Computed values

- Ca4MnCoTa2O12 (P-1): r2SCAN conventional cell volume 231.9 Å³, number of formula units Z 1, volume per atom 11.59 Å³